First-principles data

## PtPdTa (Ama2)
r²SCAN results
Fermi-level DOS projected onto Ta 5d orbitals (per eV per Ta atom): 0.61
Fermi-level DOS projected onto Pd 4d orbitals (per eV per Pd atom): 0.11
Fermi-level DOS projected onto Pt 5d orbitals (per eV per Pt atom): 0.14

## Al2ZnCu5 (I4/mmm)
r²SCAN results
Fermi-level DOS projected onto Cu 3d orbitals (per eV per Cu atom): 0.076
Fermi-level DOS projected onto Zn 3d orbitals (per eV per Zn atom): 0.008
Fermi-level DOS projected onto Al 3p orbitals (per eV per Al atom): 0.29